[DFT (r2SCAN)] (021) monoclinic Fe6Ge5 surface [C2/m, no. 12], terminated by 3 Ge over 2 Fe: E_vac − E_F = 4.70 eV
[DFT (r2SCAN)] Sr2PaN3 [Fddd]: E_form = -1.50 eV/atom
[DFT-PBEsol] orthorhombic Zr3NbTi2Ge4 [Amm2, no. 38], ε_biax = -0.8% in the (100) plane: density of states within about 0.2 eV of the Fermi energy = 0.845 states/eV per atom, elastic strain energy = 1.835 meV per atom, mean in-plane stress (negative in compression) = -2.005 GPa
[DFT (r2SCAN)] monoclinic Ag2Co2US6 [C2/m, no. 12]: Co-site μ_spin magnitude (incl. SOC) = 0.48 μB, U-site μ_spin magnitude (incl. SOC) = 1.32 μB, net spin moment with SOC = 1.93 μB per formula unit
[r2SCAN with HSE06 band edges] alpha-GaF3, cerium replacing gallium: charge-state transition level (0/+1) referenced to the VBM = 4.84 eV, donor ionization energy (0/+1) = 2.91 eV
[HSE06+D3(BJ)] trigonal TaPt2S3Se3 [P3m1, no. 156]: wavenumber of the lowest-lying optical phonon at the Brillouin zone centre (negative if imaginary) = 31.78 cm⁻¹
[HSEsol] hexagonal YCo3B2 [P6/mmm, no. 191], under 10 GPa pressure: computed band-gap energy = 0.00 eV [measured: YCo3B2 (P6/mmm) at ambient pressure: band gap = 0 eV (a metal, no gap)]
[DFT (r2SCAN)] RbY3F10 [P63mc]: nearest-neighbour bond length d(Y–F) = 2.20 Å, nearest-neighbour bond length d(Rb–F) = 2.80 Å
[DFT (r2SCAN)] orthorhombic Au5Al [Cmmm, no. 65]: nearest-neighbour bond length d(Au–Al) = 2.78 Å, Au–Au nearest-neighbor distance = 2.84 Å
[PBEsol+DMFT at 600 K with a fixed double counting] hexagonal Sc2Mn3Cu9Sb7 [P-6, no. 174]: magnetic-ion share of the DMFT DOS at the gap edge where that share is smaller (0 if gapless or if a wide band sets the gap) = 0.00 %, average long-lived magnetic moment of the Mn atoms from DMFT = 3.75 μB
[hybrid DFT (HSE06)] trigonal Rb3Er(PO4)2 [P-3m1, no. 164], holes (remark: The holes are so heavy that they may hop rather than move in bands, which the calculation assumes): Seebeck coefficient α for a doping density of 1e+18/cm³ at 300 K = 793 μV K⁻¹, Seebeck coefficient α for a doping density of 1e+19/cm³ at 300 K = 595 μV K⁻¹, Seebeck coefficient α for a doping density of 1e+20/cm³ at 300 K = 396 μV K⁻¹, Seebeck coefficient α for a doping density of 1e+21/cm³ at 300 K = 200 μV K⁻¹
[r2SCAN+rVV10] orthorhombic Sc2TeS2 [Immm, no. 71]: EFG V_zz (Sc) = 0.75 ×10²¹ V/m², asymmetry parameter of the electric field gradient at Sc = 0.52, absolute value of the nuclear quadrupole coupling constant of scandium = 3.99 MHz, highest nuclear quadrupole resonance frequency of scandium = 0.832 MHz, EFG V_zz (Te) = -8.59 ×10²¹ V/m², asymmetry parameter of the electric field gradient at Te = 0.30
[r2SCAN+rVV10] monoclinic Rb2BiPuSe4 [P2/m, no. 10]: total magnetic moment per atom = 0.00 Bohr magnetons per atom
[DFT-PBEsol] NaAgCl2 [P-4m2]: wavenumber of the lowest-lying optical phonon at the Brillouin zone centre (negative if imaginary) = 42.84 cm⁻¹, ⟨ε_∞⟩ = 2.951, direction-averaged n(0) = 1.718, birefringence n_∥ − n_⊥ relative to the optic axis = -0.110
[DFT (r2SCAN)] tetragonal BaSi2P2 [P42mc, no. 105]: maximum longitudinal piezoelectric stress coefficient = 0.05 C m⁻², maximum longitudinal piezoelectric coefficient d_33* = 0.5 pC/N, highest shear-mode piezoelectric charge coefficient = 1.1 pC/N, magnitude of the hydrostatic piezoelectric coefficient d_h = 0.3 pC/N, piezoelectric voltage constant g_33 maximized over crystal orientation = 3.4 mV m/N, highest electromechanical coupling constant K² (thickness mode) = 0.0 %
[DFT (r2SCAN)] trigonal Cs2Pb2Ti2O7 [P-3m1, no. 164]: average volume per atom = 21.3 Å^3/atom
[DFT (r2SCAN)] monoclinic InGaAl4Sb4P2 [Cm, no. 8]: threshold energy for strong absorption (10 per micrometer) = 2.340 eV, reflectivity R(λ = 589 nm) = 34.61 %, index of refraction at 589 nm = 3.841, optical constant k at λ = 589 nm = 0.244, index of refraction at 193 nm = 1.002, optical constant k at λ = 193 nm = 2.409
[DFT (r2SCAN)] tetragonal Sc2Fe [I4/mmm, no. 139]: bulk resistivity times mean free path along the axis where the product is largest = 85.2 ×10⁻¹⁶ Ω m²
[r2SCAN+rVV10] rhombohedral ordered KBa0.5Sr0.5I3 [R3, no. 146]: computed minimum direct band gap = 4.65 eV, computed E_gap with SO coupling = 4.36 eV
[r2SCAN+rVV10] TiAl3(001) (I4/mmm)/Ba2ZnO3(001) (C2/c): minimum interfacial distance = 1.82 Å, dipole potential step across the interface = 2.58 eV
[hybrid DFT (HSE06)] orthorhombic Y2GeO5 [Pnma, no. 62]: electronic part of the relative permittivity (ε_el) = 3.53, real part of the refractive index = 1.88, birefringence δ = 0.032, sub-gap reflectivity R = 0.093, electronic polarisability = 11.4 Å³ per formula unit [measured: Y2GeO5 (phase not stated): refractive index = 1.848]
[DFT (r2SCAN)] CuPt2S4 [P2/m], at 600 K: 100 × F_cubic/F_harmonic at classical thermal displacements = 20, percentage share of four-phonon interactions in the scattering of heat-conducting phonons = 16, percentage of κ_lat carried by phonon coherences = 5
[r2SCAN+U] orthorhombic KMnPO4·H2O [Pmn21, no. 31]: EFG V_zz (K) = -1.65 ×10²¹ V/m², asymmetry parameter of the electric field gradient at K = 0.10, absolute value of the nuclear quadrupole coupling constant of potassium = 2.40 MHz, highest nuclear quadrupole resonance frequency of potassium = 1.20 MHz, EFG V_zz (Mn) = -1.42 ×10²¹ V/m², asymmetry parameter of the electric field gradient at Mn = 0.16
[r2SCAN with HSE06 band edges] spinel Sn3N4 [Fd-3m], interstitial N, in equilibrium with the phases into which the crystal would decompose (remark: further charges may be stable): formation energy (E_F = E_g/2) = 2.83 eV